{"formula": "monoclinic HfO2", "sg": "P21/c", "case": "S on O's site next to interstitial O", "xc": "HSE", "remark": "S_O–O_i(+2) has rearranged away from the named sites; S_O–O_i(0) has rearranged away from the named sites", "E(+2/0) - E_VBM [eV]": 2.92, "E_CBM - E(+2/0) [eV]": 2.77}
{"formula": "AgZnPO4", "sg": "P21/c", "case": "Mn on Zn's site", "xc": "r2SCAN with HSE06 band edges", "remark": "further charges may be stable", "E(+1/0) - E_VBM [eV]": 0.96, "donor ionization energy (+1/0) [eV]": 2.64}
{"formula": "zircon-type ZrSiO4", "case": "nitrogen replacing oxygen next to phosphorus replacing silicon", "xc": "PBE0", "remark": "N_O–P_Si(+5) may not be converged; the host may rearrange around N_O–P_Si(+3); the host may rearrange around N_O–P_Si(+5)", "E(+5/+3) - E_VBM [eV]": 0.92}
{"formula": "Sr2In2O5", "sg": "C2/m, no. 12", "case": "native indium interstitial", "xc": "r2SCAN with HSE06 band edges", "E(+1/0) - E_VBM [eV]": 3.01, "donor ionization energy (+1/0) [eV]": 0.02}
{"formula": "Mg2ZnSeS2", "sg": "Cmc21, no. 36", "case": "nitrogen replacing selenium", "xc": "r2SCAN with HSE06 band edges", "remark": "further charges may be stable", "E(+2/0) - E_VBM [eV]": 0.24, "E_CBM - E(+2/0) [eV]": 3.57, "acceptor ionization energy (0/−1) [eV]": 0.92, "E_CBM - E(0/−1) [eV]": 2.89}
{"formula": "CaF2", "sg": "Fm-3m", "case": "La on Ca's site next to interstitial F", "xc": "r²SCAN", "E(+1/0) - E_VBM [eV]": 0.27}
{"formula": "Li6Ho(BO3)3", "sg": "P21/c, no. 14", "case": "fluorine replacing oxygen, 4e site (0.41, 0.55, 0.32)", "xc": "HSE", "remark": "4f levels left out", "E(+1/−1) - E_VBM [eV]": 4.98, "E_CBM - E(+1/−1) [eV]": 1.61}
{"formula": "4H-carborundum", "sg": "P63mc, no. 186", "case": "aluminum replacing silicon next to a silicon-on-carbon antisite defect", "xc": "HSE", "E(+1/0) - E_VBM [eV]": 0.72, "donor ionization energy (+1/0) [eV]": 2.42, "acceptor ionization energy (0/−1) [eV]": 1.45, "E_CBM - E(0/−1) [eV]": 1.69}
{"formula": "Pb3GeO5", "sg": "P21, no. 4", "case": "native germanium interstitial", "xc": "HSE", "remark": "further charges may be stable", "E(+4/+2) - E_VBM [eV]": 1.59, "E_CBM - E(+4/+2) [eV]": 1.71, "E(+2/0) - E_VBM [eV]": 2.42, "E_CBM - E(+2/0) [eV]": 0.89}
{"formula": "magnesium diselenite", "sg": "Pbcn, no. 60", "case": "missing oxygen atom, 8d: 0.19, 0.21, 0.16", "xc": "DD-RSH-CAM", "remark": "further charges may be stable", "E(+2/+1) - E_VBM [eV]": 2.15, "E_CBM - E(+2/+1) [eV]": 3.68, "E(+1/0) - E_VBM [eV]": 2.47, "donor ionization energy (+1/0) [eV]": 3.36}
{"formula": "ordered Sr0.75Ca0.25O", "sg": "Cmmm, no. 65", "case": "fluorine replacing oxygen, crystallographic site 4i, (x, y, z) = (0, 0.26, 0)", "xc": "HSE", "E(+1/0) - E_VBM [eV]": 4.79, "donor ionization energy (+1/0) [eV]": 0.02}
{"formula": "Hf3GeO8", "sg": "I-42m, no. 121", "case": "hydrogen in an interstitial position", "xc": "HSE", "remark": "further charges may be stable", "E(+1/−1) - E_VBM [eV]": 4.30, "E_CBM - E(+1/−1) [eV]": 2.09}
{"formula": "sinoite (disilicon dinitride oxide)", "case": "nitrogen-on-oxygen antisite defect", "xc": "HSE", "acceptor ionization energy (0/−1) [eV]": 2.13, "E_CBM - E(0/−1) [eV]": 4.46}
{"formula": "ordered K1.25Na0.75MoO4", "sg": "P1, no. 1", "case": "magnesium replacing sodium, crystallographic site 1a located at 0.7, 0.36, 0.08", "xc": "r2SCAN with HSE06 band edges", "remark": "further charges may be stable", "E(+1/0) - E_VBM [eV]": 4.12, "donor ionization energy (+1/0) [eV]": 1.76}
{"formula": "huntite CaMg3(CO3)4", "case": "chlorine replacing oxygen, 9e site (0.86, 0, 0.5)", "xc": "r2SCAN with HSE06 band edges", "E(+1/0) - E_VBM [eV]": 4.29, "donor ionization energy (+1/0) [eV]": 2.74, "acceptor ionization energy (0/−1) [eV]": 4.57, "E_CBM - E(0/−1) [eV]": 2.46}
{"formula": "ordered Hf0.5Zr0.5O2", "sg": "Pc, no. 7", "case": "nitrogen replacing oxygen next to a missing oxygen atom, ordered alloy", "xc": "HSE", "remark": "a level of N_O–v_O may be missing", "E(+3/+1) - E_VBM [eV]": 1.87, "E_CBM - E(+3/+1) [eV]": 3.71, "E(+1/0) - E_VBM [eV]": 4.02, "donor ionization energy (+1/0) [eV]": 1.56, "acceptor ionization energy (0/−1) [eV]": 4.08, "E_CBM - E(0/−1) [eV]": 1.51}
{"formula": "cadmium orthoarsenate", "sg": "P21/c, no. 14", "case": "lithium replacing cadmium, 4e site (0.36, 0.69, 0.63)", "xc": "DD-RSH-CAM", "E(+1/0) - E_VBM [eV]": 1.17, "donor ionization energy (+1/0) [eV]": 4.17, "acceptor ionization energy (0/−1) [eV]": 2.08, "E_CBM - E(0/−1) [eV]": 3.25}
{"formula": "ordered Mg0.5Cd0.5Te0.75Se0.25", "sg": "C2, no. 5", "case": "missing tellurium atom, crystallographic site 2a located at 0, 0.26, 0", "xc": "r2SCAN+rVV10 with HSE06 band edges", "remark": "further charges may be stable", "E(+2/0) - E_VBM [eV]": 1.11, "E_CBM - E(+2/0) [eV]": 1.21}
{"formula": "CdZnTe2", "sg": "I-42d", "case": "Zn vacancy", "xc": "r2SCAN+rVV10 with HSE06 band edges", "acceptor ionization energy (0/−1) [eV]": 0.25, "E_CBM - E(0/−1) [eV]": 1.63, "E(−1/−2) - E_VBM [eV]": 0.45, "E_CBM - E(−1/−2) [eV]": 1.43}
{"formula": "glassy Si42.86N57.14", "case": "zinc in an interstitial position, mean across sites", "xc": "HSE", "remark": "this method failed its lab check in oxides; a learned potential made the glass", "E(+2/+1) - E_VBM [eV]": 2.19, "E_CBM - E(+2/+1) [eV]": 2.02, "E(+1/0) - E_VBM [eV]": 2.11, "donor ionization energy (+1/0) [eV]": 2.10, "E(+2/0) - E_VBM [eV]": 2.15, "E_CBM - E(+2/0) [eV]": 2.06}
{"formula": "strontium metagermanate", "sg": "Pm-3m, no. 221", "case": "missing oxygen atom", "xc": "HSE", "remark": "further charges may be stable; The perfect crystal gains by a distortion that a defect or a carrier set off in another calculation, so it is probably unstable at 0 K, and these numbers are for the undistorted form", "E(+2/+1) - E_VBM [eV]": 1.98, "E_CBM - E(+2/+1) [eV]": 0.02, "E(+1/0) - E_VBM [eV]": 2.01, "donor ionization energy (+1/0) [eV]": 0.00}
{"formula": "cubic antiperovskite Sr3SnO", "case": "fluorine replacing oxygen", "xc": "HSE", "E(+1/0) - E_VBM [eV]": 0.16, "donor ionization energy (+1/0) [eV]": 0.00}
{"formula": "Ge3SeS2", "sg": "P21/m", "case": "F on Se's site", "xc": "HSE", "E(+1/−1) - E_VBM [eV]": 0.66, "E_CBM - E(+1/−1) [eV]": 0.23}
{"formula": "beta-Ga2O3", "sg": "C2/m", "case": "Sn on Ga's site next to Zr on Ga's site", "xc": "PBE0", "remark": "at or just beyond a band edge in HSE06", "E(+2/0) - E_VBM [eV]": 4.68, "E_CBM - E(+2/0) [eV]": 0.22}